First-principles data

Calculations on tetragonal molybdenum digermanide (MoGe2) with PBEsol+DMFT yield an electronic specific heat coefficient of 1.314 mJ/(mol K²).

With PBEsol+DMFT, we obtain for the (010) surface of PtNiCu3 (space group Imm2) (3.5 Å film) an electronic specific heat coefficient of 29.155 mJ/(mol K²).

With PBEsol+DMFT, we obtain for tetragonal YTi2Ru3 (space group P4/mmm) an electronic specific heat coefficient of 6.018 mJ/(mol K²).

Calculations on Ta2WVSe8 (space group P3m1) with PBEsol+DMFT yield an electronic specific heat coefficient of 30.42 mJ/(mol K²).

With PBEsol+DMFT, we obtain for CoPt2Cu2 (space group P-3m1) (on the lattice of CoNi2Cu2) an electronic specific heat coefficient of 25.850 mJ/(mol K²).

With PBEsol+DMFT, we obtain for Ag2Ni3As (space group R-3m) an electronic specific heat coefficient of 18.624 mJ/(mol K²).

Calculations on the (10-10) surface plane of hexagonal La2RuIr3 (space group P6_3/mmc) (slab thickness = 4.7 Å) with PBEsol+DMFT yield an electronic specific heat coefficient of 13.416 mJ/(mol K²).

With PBEsol+DMFT, we obtain for orthorhombic Ti2Nb2CoAl7 (space group Imm2) an electronic specific heat coefficient of 27.35 mJ/(mol K²).

Calculations on hexagonal TiS2 (titanium disulfide) (space group P6_3/mmc) with PBEsol+DMFT yield an electronic specific heat coefficient of 0.795 mJ/(mol K²). As measured, TiS2 (P-3m1) has a Sommerfeld coefficient of 0.81 mJ/(mol K²) (powder, low-temperature heat capacity).

With PBEsol+DMFT, we obtain for tetragonal HfV2In4 (space group I4/mmm) an electronic specific heat coefficient of 9.989 mJ/(mol K²).

Calculations on cubic Zr3TiS (space group Pm-3m) with PBEsol+DMFT yield an electronic specific heat coefficient of 14.125 mJ/(mol K²).

Calculations on rhombohedral La3FeBi (space group R3m) with PBEsol+DMFT yield an electronic specific heat coefficient of 11.050 mJ/(mol K²).

With PBEsol+DMFT, we obtain for tetragonal LaFeSb2 (space group P4/nmm) (remark: not the ground state) an electronic specific heat coefficient of 14.980 mJ/(mol K²).

Calculations on rhombohedral IrCo2NiGa4 (space group R-3m) with PBEsol+DMFT yield an electronic specific heat coefficient of 38.208 mJ/(mol K²).

With PBEsol+DMFT, we obtain for TaNi7 (space group Fm-3m) an electronic specific heat coefficient of 46.760 mJ/(mol K²).

Calculations on ZrTiN2 (space group P4/mmm) with PBEsol+DMFT yield an electronic specific heat coefficient of 4.740 mJ/(mol K²).

With PBEsol+DMFT, we obtain for monoclinic Cu4TiSiSe2Te4 (space group Cm) an electronic specific heat coefficient of 7.98 mJ/(mol K²).

Calculations on trigonal VSnS2Se2 (space group P-3m1) with PBEsol+DMFT yield an electronic specific heat coefficient of 26.412 mJ/(mol K²).

With PBEsol+DMFT, we obtain for tetragonal HfRh4In2Si (space group P4/mmm) ((001) in-plane biaxial strain of -2%) an electronic specific heat coefficient of 8.976 mJ/(mol K²).

With PBEsol+DMFT, we obtain for ScRhFeCd (space group I-4m2) an electronic specific heat coefficient of 82.60 mJ/(mol K²).

Calculations on monoclinic Co2PdPt2 (space group C2/m) with PBEsol+DMFT yield an electronic specific heat coefficient of 104.15 mJ/(mol K²).

Calculations on rhombohedral BC2V6 (space group R-3) ((0001) in-plane biaxial strain of +1%) with PBEsol+DMFT yield an electronic specific heat coefficient of 24.858 mJ/(mol K²).

Calculations on monoclinic VTiSe3Te (space group Cm) with PBEsol+DMFT yield an electronic specific heat coefficient of 25.392 mJ/(mol K²).

Calculations on the (100) surface of CsVSe2 (space group C2/c) (10.5 Å film) with PBEsol+DMFT yield an electronic specific heat coefficient of 61.76 mJ/(mol K²).